Calculated properties

Si29.6B4.4O65.9 glass
functional: r²SCAN+rVV10
remark: a learned potential made the glass; the cells have voids
average Born effective charge of B: 2.18 e
average Born effective charge of O: -1.59 e
average Born effective charge of Si: 3.21 e